Computed values

According to DFT-r2SCAN, CoRuIr2 in I4/mmm has an unsigned quadrupole coupling constant (QCC) of Ru of 11.3 MHz and a max. NQR freq. (Ru) of 3.38 MHz.
According to DFT-r2SCAN, a (10-17)-oriented surface of AlHf6N4 in P6_3/mmc has a γ_surf of 2.1 J m⁻².
According to B1WC, Li6MoO6 in R-3 has an average volume per atom of 9 Å3/atom.
At the DFT-r2SCAN level, Li2GaH5 in I4_1/amd shows an unsigned quadrupole coupling constant (QCC) of Ga of 2.46 MHz and a max. NQR freq. (Ga) of 1.23 MHz.
According to r2SCAN+rVV10, NTe2O7 in Pnma has a Vzz at the N nucleus of 0.57 ×10²¹ V/m², an asymmetry parameter of the electric field gradient at N of 0.68, an unsigned quadrupole coupling constant (QCC) of N of 0.281 MHz, a max. NQR freq. (N) of 0.259 MHz, a Vzz at the Te nucleus of -42.3 ×10²¹ V/m² and an asymmetry parameter of the electric field gradient at Te of 0.25.
According to r2SCAN+rVV10, BaSr2CaS4 in P2/m has a B/G of 1.58, a speed of longitudinal sound waves of 5.22 km s⁻¹, a speed of sound (transverse waves) of 3.06 km s⁻¹, a Debye velocity of 3.39 km s⁻¹, a ΘD of 334 K and a minimum lattice contribution to the thermal conductivity of 0.69 W m⁻¹ K⁻¹.
At the r2SCAN+rVV10 level, KScSe4 in P4/nbm shows a computed smallest direct band-gap energy Eg,dir of 1.11 eV.
According to r2SCAN with HSE06 band edges, NiW/a-SiO2 (remark: a learned potential made the glass; doubtful) has a Schottky barrier to the valence band of 4.937 eV.